Calculations on L21 Ni$_{2}$ZrIn with DFT (r2SCAN) yield a volume of the unit cell of 246.9 Å³, a number of formula units Z of 4 and a volume per atom of 15.43 Å³. Calculations on Ir2CuAl4 in R-3m with DFT (r2SCAN) yield a volume of the unit cell (hexagonal axes) of 306.8 Å³, a number of atoms in the cell of 21 and a volume per atom of 14.61 Å³. With r²SCAN+D3(BJ), we obtain for C$_{2}$H$_{4}$As$_{4}$ in Cc, No. 9 a volume of the unit cell of 626.0 Å³ and a number of atoms in the cell of 40. Calculations on B1 CsF with DFT (LDA) yield a volume of the unit cell of 197.8 Å³, a number of formula units Z of 4 and a volume per atom of 24.72 Å³.